{"formula": "Sc₆Co₂Sb", "sg": "Immm", "xc": "DFT-r2SCAN", "DOS(EF) [per eV per atom]": 0.62}
{"formula": "Mn₂Pd₃Pt₇", "sg": "Fmmm", "xc": "DFT-r2SCAN", "DOS(EF) [per eV per atom]": 1.06}
{"formula": "Y3Ga2Sn3", "sg": "Cmcm", "xc": "DFT-r2SCAN", "DOS(EF) [per eV per atom]": 0.29}
{"formula": "Zr₂V₃Ru", "sg": "R3̄m", "xc": "DFT-r2SCAN", "DOS(EF) [per eV per atom]": 0.91}
{"formula": "LaPd₆In₆", "sg": "Immm", "xc": "DFT-r2SCAN", "DOS(EF) [per eV per atom]": 0.59}
{"formula": "La₆Co₃Ga", "sg": "P2₁/m", "xc": "DFT-r2SCAN", "DOS(EF) [per eV per atom]": 0.79}
{"formula": "Sc8RuSn2", "sg": "Immm", "xc": "DFT-r2SCAN", "DOS(EF) [per eV per atom]": 0.74}
{"formula": "ordered Zr₀.₂₅Ti₀.₇₅Zn₂", "sg": "P3m1", "xc": "DFT-r2SCAN", "DOS(EF) [per eV per atom]": 0.49}
{"formula": "NiPt₂", "sg": "Cmcm", "xc": "DFT-r2SCAN", "DOS(EF) [per eV per atom]": 0.97}
{"formula": "Ba₃Pd₂Cu", "sg": "Pnma", "xc": "DFT-r2SCAN", "DOS(EF) [per eV per atom]": 0.65}
{"formula": "La₂InGa₂", "sg": "P4/mbm", "xc": "DFT-r2SCAN", "DOS(EF) [per eV per atom]": 0.70}
{"formula": "VNi₁₂Zn₃", "sg": "P4/mmm", "xc": "DFT-r2SCAN", "DOS(EF) [per eV per atom]": 0.59}
{"formula": "Ca₂Au₂Al₃", "sg": "C2/m", "xc": "DFT-r2SCAN", "DOS(EF) [per eV per atom]": 0.48}
{"formula": "Y₃Rh₈Pt", "sg": "R3̄m", "xc": "DFT-r2SCAN", "DOS(EF) [per eV per atom]": 0.74}
{"formula": "MoPd₄Cu", "sg": "Pmmm", "xc": "DFT-r2SCAN", "DOS(EF) [per eV per atom]": 0.57}
{"formula": "Cu₂ZnAl", "sg": "Pmm2", "xc": "DFT-r2SCAN", "DOS(EF) [per eV per atom]": 0.22}